DFT results

Calculations on YF3 (010) (Pnma)/Mo2N (001) (I41/amd) with r²SCAN+rVV10 (remark: an idealized interface; this method failed its lab check) yield an inverse interfacial capacitance density in the static limit of -1.2 m²/F and a ΔEOT (relaxed ions) of -0.4 Å.